{"compound": "tetragonal SrMgSF2", "space_group": "P4mm", "method": "r²SCAN", "αe": 2.17, "electron polaron binding energy Ep [meV]": 108, "polaron-renormalized electron effective mass [m_e]": 0.67, "Fröhlich coupling constant α for holes": 4.38, "binding energy of the hole polaron [meV]": 230, "averaged LO-phonon energy ELO [meV]": 48}
{"compound": "cubic BaY2O4 (barium yttrium oxide)", "space_group": "Fd-3m", "method": "r²SCAN", "αe": 2.11, "electron polaron binding energy Ep [meV]": 137, "polaron-renormalized electron effective mass [m_e]": 0.72, "Fröhlich coupling constant α for holes": 3.77, "binding energy of the hole polaron [meV]": 252, "polaronic hole mass [m_e]": 3.6}
{"compound": "hexagonal chromium disilicide", "method": "r²SCAN", "αe": 0.282, "electron polaron binding energy Ep [meV]": 16, "polaron-renormalized electron effective mass [m_e]": 0.98, "Fröhlich coupling constant α for holes": 0.318, "binding energy of the hole polaron [meV]": 19, "polaronic hole mass [m_e]": 1.3}
{"compound": "hexagonal BaZrGe3O9", "space_group": "P-6c2", "method": "r²SCAN", "αe": 2.73, "electron polaron binding energy Ep [meV]": 149, "polaron-renormalized electron effective mass [m_e]": 0.86, "Fröhlich coupling constant α for holes": 9.00, "averaged LO-phonon energy ELO [meV]": 53}
{"compound": "Cu2Ta4O11", "space_group": "C2/c", "method": "r²SCAN", "αe": 3.04, "electron polaron binding energy Ep [meV]": 193, "polaron-renormalized electron effective mass [m_e]": 2.8, "Fröhlich coupling constant α for holes": 2.98, "binding energy of the hole polaron [meV]": 188, "polaronic hole mass [m_e]": 2.7}
{"compound": "monoclinic Sr8PtSi2O14", "space_group": "C2", "method": "r²SCAN", "αe": 10.4, "averaged LO-phonon energy ELO [meV]": 41}
{"compound": "tetragonal SrCa2BN3", "space_group": "P4/mmm", "method": "r²SCAN", "αe": 1.42, "electron polaron binding energy Ep [meV]": 81, "polaron-renormalized electron effective mass [m_e]": 0.51, "Fröhlich coupling constant α for holes": 2.07, "binding energy of the hole polaron [meV]": 122, "polaronic hole mass [m_e]": 1.6}
{"compound": "triclinic Ba2PN3", "space_group": "P-1", "method": "r²SCAN", "αe": 2.45, "electron polaron binding energy Ep [meV]": 112, "polaron-renormalized electron effective mass [m_e]": 1.2, "averaged LO-phonon energy ELO [meV]": 45}
{"compound": "orthorhombic Sr2ZnSbAs", "space_group": "Cmc21", "method": "r2SCAN+rVV10 and r2SCAN", "αe": 0.372, "electron polaron binding energy Ep [meV]": 8.0, "polaron-renormalized electron effective mass [m_e]": 0.15, "Fröhlich coupling constant α for holes": 0.681, "binding energy of the hole polaron [meV]": 14, "polaronic hole mass [m_e]": 0.38}
{"compound": "hexagonal Li8SiO6 (octalithium silicate)", "space_group": "P63cm", "method": "r²SCAN", "αe": 2.40, "electron polaron binding energy Ep [meV]": 214, "polaron-renormalized electron effective mass [m_e]": 1.0, "averaged LO-phonon energy ELO [meV]": 86}
{"compound": "tetragonal CuInGeS4", "space_group": "I-4", "method": "r²SCAN", "αe": 0.461, "electron polaron binding energy Ep [meV]": 15, "polaron-renormalized electron effective mass [m_e]": 0.26, "Fröhlich coupling constant α for holes": 0.950, "binding energy of the hole polaron [meV]": 31, "polaronic hole mass [m_e]": 1.2}
{"compound": "orthorhombic Ba2ScAlS5", "space_group": "Cmc21", "method": "r2SCAN+rVV10 and r2SCAN", "αe": 1.92, "electron polaron binding energy Ep [meV]": 65, "polaron-renormalized electron effective mass [m_e]": 0.87, "Fröhlich coupling constant α for holes": 3.09, "binding energy of the hole polaron [meV]": 109, "polaronic hole mass [m_e]": 4.3}
{"compound": "orthorhombic MgAlON", "space_group": "Pca21", "method": "r²SCAN", "αe": 0.995, "electron polaron binding energy Ep [meV]": 99, "polaron-renormalized electron effective mass [m_e]": 0.40, "Fröhlich coupling constant α for holes": 2.77, "binding energy of the hole polaron [meV]": 282, "averaged LO-phonon energy ELO [meV]": 98}
{"compound": "tetragonal KNaSmTaO5", "space_group": "P4/nmm", "method": "r²SCAN", "αe": 3.80, "electron polaron binding energy Ep [meV]": 201, "polaron-renormalized electron effective mass [m_e]": 2.2, "Fröhlich coupling constant α for holes": 6.09, "averaged LO-phonon energy ELO [meV]": 51}
{"compound": "Sr6CaZr(BO3)6", "space_group": "R-3", "method": "r²SCAN", "αe": 8.68, "averaged LO-phonon energy ELO [meV]": 54}
{"compound": "LaBO3", "space_group": "Pnma", "method": "r²SCAN", "αe": 10.1, "Fröhlich coupling constant α for holes": 5.46, "averaged LO-phonon energy ELO [meV]": 57}
{"compound": "rhombohedral InAsF6", "space_group": "R-3", "method": "r²SCAN", "αe": 8.96, "Fröhlich coupling constant α for holes": 22.7, "averaged LO-phonon energy ELO [meV]": 20}
{"compound": "Al3AsTe3", "space_group": "Cm", "method": "r2SCAN+rVV10 and r2SCAN", "αe": 0.419, "electron polaron binding energy Ep [meV]": 14, "polaron-renormalized electron effective mass [m_e]": 0.38, "Fröhlich coupling constant α for holes": 0.607, "binding energy of the hole polaron [meV]": 21, "polaronic hole mass [m_e]": 0.86}
{"compound": "monoclinic Zn3TeS2", "space_group": "Cc", "method": "r²SCAN", "αe": 0.422, "electron polaron binding energy Ep [meV]": 15, "polaron-renormalized electron effective mass [m_e]": 0.18, "Fröhlich coupling constant α for holes": 0.860, "binding energy of the hole polaron [meV]": 32, "averaged LO-phonon energy ELO [meV]": 36}
{"compound": "PdSe6Br2", "space_group": "P-1", "method": "r2SCAN+rVV10 and r2SCAN", "αe": 1.41, "electron polaron binding energy Ep [meV]": 16, "Fröhlich coupling constant α for holes": 1.03, "binding energy of the hole polaron [meV]": 13, "polaronic hole mass [m_e]": 1.5}
{"compound": "spodiosite-type Ca2(PO4)Cl", "method": "r²SCAN", "αe": 2.96, "electron polaron binding energy Ep [meV]": 160, "polaron-renormalized electron effective mass [m_e]": 1.0, "Fröhlich coupling constant α for holes": 6.45, "averaged LO-phonon energy ELO [meV]": 52}
{"compound": "AgGaSnSe4", "space_group": "I-4", "method": "r2SCAN+rVV10 and r2SCAN", "αe": 0.353, "electron polaron binding energy Ep [meV]": 8.5, "polaron-renormalized electron effective mass [m_e]": 0.18, "binding energy of the hole polaron [meV]": 21}
{"compound": "triclinic C12H12Br2CdN2O2", "space_group": "P-1", "method": "r2SCAN+rVV10 and r2SCAN", "αe": 3.60, "electron polaron binding energy Ep [meV]": 83, "polaron-renormalized electron effective mass [m_e]": 4.8, "Fröhlich coupling constant α for holes": 5.24, "binding energy of the hole polaron [meV]": 124, "averaged LO-phonon energy ELO [meV]": 22}
{"compound": "hexagonal Cd(OH)Cl (cadmium chloride hydroxide)", "space_group": "P63mc", "method": "r2SCAN+rVV10 and r2SCAN", "αe": 1.89, "electron polaron binding energy Ep [meV]": 69, "polaron-renormalized electron effective mass [m_e]": 0.46, "Fröhlich coupling constant α for holes": 5.99, "averaged LO-phonon energy ELO [meV]": 35}